HSE06 hybrid DFT run on patronite VS4 (C2/c), (10-1) surface, ending in S (out of 3 S) over 2 S (out of 3 S) and S, from the bulk band edges finished: VBM depth below vacuum = 6.04 eV
r2SCAN+rVV10 run on Al4Sb2Te3 (Imm2), (110) surface finished: VBM depth below vacuum = 5.64 eV
r2SCAN meta-GGA run on Sc2(CN2)3 (R-3c), (01-12) surface finished: VBM depth below vacuum = 6.62 eV
r2SCAN+U run on monoclinic FeSbO2F2 (No. 15), (11-1) facet, outermost layer F, subsurface Sb, from the bulk band edges finished: VBM depth below vacuum = 6.30 eV